First-principles data

formula	symmetry	method	electronic band gap Eg calculated with the PBE functional and spin–orbit coupling (SOC) [eV]
KSrBi	P63/mmc, no. 194	PBE with spin-orbit coupling	0.23